At the PET-OMAD-S (machine-learned potential) level, WTaAl$_6$ [C2/m] shows a unit cell volume (16 atoms) of 242.8 Å³.
At the PET-OMAD-S (machine-learned potential) level, In$_3$P$_2$Sb [I$\bar{4}$m2] shows a volume of the unit cell (12 atoms) of 338.6 Å³.
According to r2SCAN+rVV10, InGeI$_4$F$_2$ [P3] has a unit-cell volume (Z = 2) of 528.5 Å³.
At the PBE level, chalcopyrite copper gallium diselenide shows a cell volume (16 atoms) of 363.2 Å³ and a volume per atom of 22.70 Å³.
At the r2SCAN level, ordered Ba$_{0.6}$Ca$_{0.4}$O [Cm] shows a unit cell volume (20 atoms) of 365.6 Å³ and a volume per atom of 18.28 Å³.
According to AM05, hexagonal dicobalt germanide [P6$_3$/mmc] has a unit cell volume (Z = 2) of 66.41 Å³.
At the r2SCAN level, Sr$_4$ZrRu$_3$O$_{12}$ [P2$_1$/c] shows a cell volume V of 501.6 Å³ and a number of atoms in the cell of 40.
According to r2SCAN, gallium phosphate (GaPO$_4$) [Imma] has a unit cell volume (72 atoms) of 840.2 Å³.